{"compound": "monoclinic CaIrZnGa", "space_group": "C2/m", "method": "r2SCAN", "unscreened intraband plasma energy [eV]": 3.63, "minimum unscreened ħω_p over polarizations [eV]": 2.38, "position of the lowest plasmon resonance [eV]": 14.19, "localised surface plasmon Q factor (−ε_1/ε_2) for 633 nm light": 0.18, "solar-weighted absorptance of an optically thick sample [%]": 44, "luminous transmittance of a 10 nm thick film [%]": 30}
{"compound": "trigonal TiSnNbO6", "space_group": "P-31c", "system": "at 300 kelvin", "method": "r2SCAN+U", "remark": "metallic, and in good metals electrons carry most of the heat; the lattice part leaves out scattering by electrons, so may be too high", "phonon thermal conductivity (κ_ph) [W/(m·K)]": 5.2, "lattice contribution to thermal conductivity in the isotopically pure limit [W/(m·K)]": 5.2, "lattice thermal conductivity κ_L for 100 nm grains [W/(m·K)]": 3.8, "lattice component of thermal diffusivity [mm²/s]": 1.9, "volumetric heat capacity at constant volume [MJ/(m³ K)]": 2.79, "mode-heat-capacity-weighted average anharmonic linewidth as a percentage of frequency": 3.6}
{"compound": "double perovskite Cs2NaYBr6", "method": "r2SCAN+rVV10", "dE_g/dP [meV/GPa]": -17.4, "calculated derivative of the band gap with respect to ln V [eV]": 0.36, "calculated dE_g^dir/d ln V [eV]": 0.36, "bulk modulus (K) [GPa]": 20.8}
{"compound": "Rh6Ir2Pt", "space_group": "C2/m", "method": "r2SCAN", "stiffness matrix element C46 [GPa]": -0.6}